With r²SCAN, we obtain for intermetallic La3Au4Al7 [No. 12] a spectral reflectance R(λ) at 450 nm of 55 %, a spectral reflectance R(λ) at 550 nm of 58 %, a spectral reflectance R(λ) at 633 nm of 59 % and a spectral reflectance R(λ) at 650 nm of 60 %.

With r²SCAN, we obtain for intermetallic LaMg4In15 [No. 123] a spectral reflectance R(λ) at 450 nm of 84 %, a spectral reflectance R(λ) at 550 nm of 86 %, a spectral reflectance R(λ) at 633 nm of 87 % and a spectral reflectance R(λ) at 650 nm of 87 %.

With r²SCAN, we obtain for intermetallic Ta6Zn7 [No. 166] a spectral reflectance R(λ) at 450 nm of 49 %, a spectral reflectance R(λ) at 550 nm of 53 %, a spectral reflectance R(λ) at 633 nm of 57 % and a spectral reflectance R(λ) at 650 nm of 57 %.

With r²SCAN, we obtain for Sr2NiSi3 [Fmmm] a spectral reflectance R(λ) at 450 nm of 35 %, a spectral reflectance R(λ) at 550 nm of 36 %, a spectral reflectance R(λ) at 633 nm of 41 % and a spectral reflectance R(λ) at 650 nm of 41 %.

With r²SCAN+rVV10, we obtain for the barium platinum germanide Ba2PtGe [No. 160] a spectral reflectance R(λ) at 450 nm of 33 %, a spectral reflectance R(λ) at 550 nm of 42 %, a spectral reflectance R(λ) at 633 nm of 57 % and a spectral reflectance R(λ) at 650 nm of 58 %.

Calculations on BaSrZnAl [R3m] with r²SCAN+rVV10 yield a spectral reflectance R(λ) at 450 nm of 44 %, a spectral reflectance R(λ) at 550 nm of 58 %, a spectral reflectance R(λ) at 633 nm of 61 % and a spectral reflectance R(λ) at 650 nm of 61 %.

With r²SCAN, we obtain for GeSi2P4 [No. 111] a spectral reflectance R(λ) at 450 nm of 38 %, a spectral reflectance R(λ) at 550 nm of 36 %, a spectral reflectance R(λ) at 633 nm of 36 % and a spectral reflectance R(λ) at 650 nm of 36 %.

Calculations on the lanthanum gallium chloride La3Ga4Cl [No. 140] with r²SCAN yield a spectral reflectance R(λ) at 450 nm of 51 %, a spectral reflectance R(λ) at 550 nm of 51 %, a spectral reflectance R(λ) at 633 nm of 51 % and a spectral reflectance R(λ) at 650 nm of 51 %.

With r²SCAN, we obtain for the zirconium zinc carbide Zr4ZnC3 [No. 194] a spectral reflectance R(λ) at 450 nm of 43 %, a spectral reflectance R(λ) at 550 nm of 40 %, a spectral reflectance R(λ) at 633 nm of 36 % and a spectral reflectance R(λ) at 650 nm of 37 %.

Calculations on Sr3Cu4Si4 [Immm] with r²SCAN yield a spectral reflectance R(λ) at 450 nm of 38 %, a spectral reflectance R(λ) at 550 nm of 48 %, a spectral reflectance R(λ) at 633 nm of 49 % and a spectral reflectance R(λ) at 650 nm of 50 %.

With r²SCAN, we obtain for HfPTe [No. 71] a spectral reflectance R(λ) at 450 nm of 40 %, a spectral reflectance R(λ) at 550 nm of 39 %, a spectral reflectance R(λ) at 633 nm of 38 % and a spectral reflectance R(λ) at 650 nm of 38 %.

Calculations on intermetallic MgSn [No. 166] with r²SCAN yield a spectral reflectance R(λ) at 450 nm of 74 %, a spectral reflectance R(λ) at 550 nm of 64 %, a spectral reflectance R(λ) at 633 nm of 66 % and a spectral reflectance R(λ) at 650 nm of 66 %.